NbIr₃ in No. 221
functional: LDA
volume of the conventional unit cell: 57.49 Å³
number of atoms in the cell: 4

Hf₃ScTi₄As₄ in No. 107
functional: MACE-MPA-0 (machine-learned potential)
volume of the conventional unit cell: 408.5 Å³
number of formula units Z: 2

Ga₂NP in No. 8
functional: PBE+D3(BJ)
volume of the conventional unit cell: 250.9 Å³
number of atoms in the cell: 16

TiNbCo₄ in No. 216
functional: r2SCAN
remark: doubtful
volume of the conventional unit cell: 303.7 Å³
number of atoms in the cell: 24

Li4OCl2 in I4/mmm
functional: HSE06
volume of the conventional unit cell: 184.7 Å³
number of formula units Z: 2

GaGeP in No. 156
functional: r2SCAN
volume of the conventional unit cell: 126.8 Å³
number of formula units Z: 2

BeZn₂ in No. 38
functional: PET-MAD-S 1.6 (machine-learned potential)
volume of the conventional unit cell: 145.7 Å³
number of formula units Z: 4
volume per atom: 12.14 Å³

ZnNiTe3O8 in C2
functional: r2SCAN+rVV10
volume of the conventional unit cell (Z = 4): 732.2 Å³
volume per atom: 14.08 Å³

CoP in Pnma
functional: revTPSS
volume of the conventional unit cell: 88.08 Å³
number of atoms in the cell: 8
volume per atom: 11.01 Å³

BeBr2 in Ibam
functional: r2SCAN+D3
volume of the conventional unit cell (12 atoms): 317.8 Å³
volume per atom: 26.48 Å³

wurtzite AlN in No. 186
functional: MACE-MPA-0 (machine-learned potential)
volume of the conventional unit cell: 42.71 Å³
number of formula units Z: 2

WSe₃ in No. 2
functional: PBEsol
volume of the conventional unit cell: 360.2 Å³
number of atoms in the cell: 16
volume per atom: 22.51 Å³

In₂W₃O₁₂ in No. 60
functional: PBEsol
volume of the conventional unit cell: 1288 Å³
number of atoms in the cell: 68

PdGa₂O₃ in No. 166
functional: r2SCAN
volume of the conventional unit cell (hexagonal axes, 36 atoms): 437.0 Å³

Ta4RuC2 in Cmcm
functional: r2SCAN
volume of the conventional unit cell: 385.8 Å³
number of formula units Z: 4
volume per atom: 13.78 Å³

La₂₄Ga₇SbO₄₈ in No. 8
functional: r2SCANh
volume of the conventional unit cell (Z = 2): 2547 Å³
volume per atom: 15.92 Å³

Ni4CuSn in C2/m
functional: r2SCAN
volume of the conventional unit cell: 144.5 Å³
number of formula units Z: 2

Ge₂SbSe₃ in No. 11
functional: r2SCAN+rVV10
volume of the conventional unit cell (Z = 2): 310.9 Å³
volume per atom: 25.91 Å³

Na₂PbSnCl₆ in No. 146
functional: LDA
volume of the conventional unit cell (hexagonal axes): 780.8 Å³
number of atoms in the cell: 30

HfFeNiSi₂ in No. 119
functional: PET-OMat-S (machine-learned potential)
volume of the conventional unit cell: 134.8 Å³
number of formula units Z: 2

CuAl3 in P-3m1
functional: PBEsol
volume of the conventional unit cell: 59.02 Å³
number of formula units Z: 1
volume per atom: 14.76 Å³

Ba2ScTiO6 in Fm-3m
functional: OFR2
remark: doubtful
volume of the conventional unit cell: 537.5 Å³
number of formula units Z: 4

Cs₂LiScSb₂ in No. 72
functional: r2SCAN+rVV10
volume of the conventional unit cell (Z = 4): 875.5 Å³

InTaO4 in F-43m
functional: OFR2
volume of the conventional unit cell: 707.3 Å³
number of formula units Z: 4
volume per atom: 29.47 Å³